Sr2Rh4AuSb3 [P-4m2]
functional: r²SCAN
energy above the hull (EAH): 31 meV atom⁻¹
E_coh: 4.33 eV per atom
DOS at the Fermi level: 0.66 per eV per atom
unrenormalised electronic heat capacity coefficient: 15.5 mJ/(mol K²)
D_calc: 8.80 g/cm3
formation energy per atom including spin-orbit coupling: -0.684 eV per atom

CoMnP2O7 [P1]
functional: r2SCAN+U
constant-volume heat capacity at 50 K: 29 J/(mol K)
constant-volume heat capacity at 100 K: 77 J/(mol K)
constant-volume heat capacity at 200 K: 143 J/(mol K)
constant-volume heat capacity at 298 K: 183 J/(mol K)
constant-volume heat capacity at 600 K: 238 J/(mol K)
constant-volume heat capacity at 1000 K: 260 J/(mol K)

Ca2LaGa3ZrSi2O14 [C2], temperature: 300
functional: PET-MAD, anharmonic (SCPH), at 300 K, on a structure that the potential relaxed and DFT didn't
equilibrium volume at 300 K (SCPH, MLIP): 12.83 A^3/atom
lattice vibrational entropy at T = 300 K (SCPH, ML force field): 437 J/(mol K)

Y10Mg3Ru [P63/mmc]
functional: r²SCAN
energy above the hull (EAH): 18 meV atom⁻¹
E_coh: 3.89 eV per atom
DOS at the Fermi level: 0.91 per eV per atom
unrenormalised electronic heat capacity coefficient: 30.0 mJ/(mol K²)
D_calc: 4.28 g/cm3

Ba2Pt3AuGa4 [P-4m2]
functional: r²SCAN
energy above the hull (EAH): 42 meV atom⁻¹
E_coh: 4.40 eV per atom
DOS at the Fermi level: 0.53 per eV per atom
unrenormalised electronic heat capacity coefficient: 12.5 mJ/(mol K²)
D_calc: 10.34 g/cm3
formation energy per atom including spin-orbit coupling: -0.788 eV per atom

V6ZnHgN [I4/mmm]
functional: PBEsol+DMFT
electronic specific heat coefficient: 23.364 mJ/(mol K²)

Cu2Al3 with 2/8 substitution of Cu atoms by Ni
functional: r²SCAN
excess volume relative to the pure elements: 1.55 %
formation enthalpy ΔHf: -0.330 eV/atom
signed distance to the convex hull of competing phases (negative if stable): -0.021 eV/atom

Cr4RhIr7 [P-1]
functional: r²SCAN
energy above the hull (EAH): 79 meV atom⁻¹
E_coh: 5.93 eV per atom
DOS at the Fermi level: 0.77 per eV per atom
unrenormalised electronic heat capacity coefficient: 21.8 mJ/(mol K²)
D_calc: 16.66 g/cm3
formation energy per atom including spin-orbit coupling: -0.164 eV per atom

Y8AsTe3S3 [R-3m]
functional: r2SCAN+rVV10
energy above the hull (EAH): 58 meV atom⁻¹
E_coh: 5.42 eV per atom
DOS at the Fermi level: 0.34 per eV per atom
unrenormalised electronic heat capacity coefficient: 12.0 mJ/(mol K²)
D_calc: 5.39 g/cm3
formation energy per atom including spin-orbit coupling: -1.781 eV per atom

co-substituted Ni3Sb (Co on 4/18 Ni sites, Pb on 2/6 Sb sites)
functional: r²SCAN
remark: it fails the test of stability
excess volume relative to the pure elements: -17.9 %
formation enthalpy ΔHf: 0.0667 eV/atom
signed distance to the convex hull of competing phases (negative if stable): 0.16 eV/atom

BaTe6 [P21/m]
functional: r2SCAN+rVV10
energy above the hull (EAH): 111 meV atom⁻¹
E_coh: 2.97 eV per atom
DOS at the Fermi level: 0.27 per eV per atom
unrenormalised electronic heat capacity coefficient: 4.41 mJ/(mol K²)
D_calc: 5.89 g/cm3
formation energy per atom including spin-orbit coupling: -0.508 eV per atom

Hf2ZrTa3Ti6 [Cmmm], at the lattice parameters of Hf2ZrTa3Mn6
functional: PBEsol+DMFT
electronic specific heat coefficient: 42.12 mJ/(mol K²)

Co5RhPt2 [I4mm]
functional: r²SCAN
energy above the hull (EAH): 34 meV atom⁻¹
E_coh: 5.13 eV per atom
DOS at the Fermi level: 0.53 per eV per atom
unrenormalised electronic heat capacity coefficient: 10.00 mJ/(mol K²)
D_calc: 12.94 g/cm3
formation energy per atom including spin-orbit coupling: -0.065 eV per atom

CrMoB4 [P6/mmm]
functional: PBEsol+DMFT
electronic specific heat coefficient: 26.424 mJ/(mol K²)

fluorite-type CoSi2, -2% uniaxial strain parallel to [111]
functional: PBEsol+DMFT
electronic specific heat coefficient: 2.571 mJ/(mol K²)
experiment: unstrained CoSi2 (Fm-3m): Sommerfeld coefficient = 3.69 mJ/(mol K²) (low-temperature specific heat)

GdRu2SiC [Cmcm]
functional: r²SCAN
energy above the hull (EAH): 0.0 meV atom⁻¹
E_coh: 6.44 eV per atom
DOS at the Fermi level: 0.44 per eV per atom
unrenormalised electronic heat capacity coefficient: 5.25 mJ/(mol K²)
D_calc: 8.78 g/cm3

Hf3Ni2Si3 [Cmcm]
functional: a learned potential, harmonic, on a structure that the potential relaxed and DFT didn't
upper-to-lower edge frequency ratio of the lowest phonon band gap (machine-learning potential, 1 if no gap): 1.35
zero-point vibrational energy (ZPVE) from a machine-learning interatomic potential: 41.3 meV atom⁻¹
vibrational entropy at 298 K from a machine-learning potential: 226.4 J/(mol K)

YIr2P2, (100) film, about 8 Å thick (on the ordered crystal's own axes), with Co for the outermost Ir
functional: PBEsol+DMFT
electronic specific heat coefficient: 7.345 mJ/(mol K²)

TcNiSi2 [Ibam]
functional: PET-MAD, harmonic, on a structure that the potential relaxed and DFT didn't
upper-to-lower edge frequency ratio of the lowest phonon band gap (machine-learning potential, 1 if no gap): 1
zero-point vibrational energy (ZPVE) from a machine-learning interatomic potential: 47.6 meV atom⁻¹
vibrational entropy at 298 K from a machine-learning potential: 94.0 J/(mol K)

Mg2SrS3 [P-3m1]
functional: GGA-PBEsol
third-law entropy at 298.15 K: 172.92 J/(mol K)
mean high-frequency relative permittivity: 5.482
mean long-wavelength refractive index: 2.341
linear birefringence (e-ray index minus o-ray index): 0.028

PuZr2N4 [Cmcm]
functional: r²SCAN
energy above the hull (EAH): 0.0 meV atom⁻¹
E_coh: 6.51 eV per atom
DOS at the Fermi level: 0.10 per eV per atom
unrenormalised electronic heat capacity coefficient: 1.75 mJ/(mol K²)
D_calc: 8.83 g/cm3
formation energy per atom including spin-orbit coupling: -1.713 eV per atom

Cu2S [P43212]
functional: r²SCAN
S_vib at 50 K: 12.6 J/(mol K)
S_vib at 100 K: 37.8 J/(mol K)
S_vib at 200 K: 77.4 J/(mol K)
S_vib at 298 K: 104.1 J/(mol K)
S_vib at 600 K: 154.5 J/(mol K)
S_vib at 1000 K: 192.6 J/(mol K)
experiment: Cu2S (orthorhombic): standard entropy = 120.9 J/(mol K) (298 K)

In2CoNiSb2 [R3m], under biaxial strain of +1% in the (10-10) plane
functional: PBEsol+DMFT
electronic specific heat coefficient: 6.054 mJ/(mol K²)

ScZr3Al2 [Pnma]
functional: r²SCAN
energy above the hull (EAH): 85 meV atom⁻¹
E_coh: 5.03 eV per atom
DOS at the Fermi level: 0.71 per eV per atom
unrenormalised electronic heat capacity coefficient: 10.02 mJ/(mol K²)
D_calc: 4.94 g/cm3

Pt3Ir2Co5 [P3m1]
functional: PBEsol+DMFT
electronic specific heat coefficient: 134.3 mJ/(mol K²)

Mg3Ta6O11 [P-3m1]
functional: r2SCAN, harmonic
r2SCAN ratio of the top to the bottom of the first phonon gap (1 if gapless): 1
DFT-r2SCAN zero point energy: 66.4 meV atom⁻¹
r²SCAN-calculated S_vib at 298 K: 358 J/(mol K)

Y2Ga8Al [P4/mmm]
functional: r²SCAN
energy above the hull (EAH): 81 meV atom⁻¹
E_coh: 3.49 eV per atom
DOS at the Fermi level: 0.35 per eV per atom
unrenormalised electronic heat capacity coefficient: 9.0 mJ/(mol K²)
D_calc: 5.98 g/cm3

MgSb [Pbca]
functional: r2SCAN+rVV10
constant-volume heat capacity at 50 K: 17.8 J/(mol K)
constant-volume heat capacity at 100 K: 33.2 J/(mol K)
constant-volume heat capacity at 200 K: 44.2 J/(mol K)
constant-volume heat capacity at 298 K: 47.2 J/(mol K)
constant-volume heat capacity at 600 K: 49.2 J/(mol K)
constant-volume heat capacity at 1000 K: 49.6 J/(mol K)

Ce2Ni4GeSi3 [P-4m2]
functional: r²SCAN
energy above the hull (EAH): 10 meV atom⁻¹
E_coh: 5.23 eV per atom
DOS at the Fermi level: 0.70 per eV per atom
unrenormalised electronic heat capacity coefficient: 16.4 mJ/(mol K²)
D_calc: 7.20 g/cm3

Y3Ag4 [I4/mmm]
functional: r²SCAN
energy above the hull (EAH): 56 meV atom⁻¹
E_coh: 3.67 eV per atom
DOS at the Fermi level: 0.45 per eV per atom
unrenormalised electronic heat capacity coefficient: 7.42 mJ/(mol K²)
D_calc: 7.19 g/cm3

NbGeAs [P4/nmm]
functional: PBEsol+DMFT
electronic specific heat coefficient: 2.283 mJ/(mol K²)

Cd2FeGeO4 [P1]
functional: r2SCAN+U
constant-volume heat capacity at 50 K: 47.2 J/(mol K)
constant-volume heat capacity at 100 K: 94.4 J/(mol K)
constant-volume heat capacity at 200 K: 142.4 J/(mol K)
constant-volume heat capacity at 298 K: 165.6 J/(mol K)
constant-volume heat capacity at 600 K: 188.8 J/(mol K)
constant-volume heat capacity at 1000 K: 195.2 J/(mol K)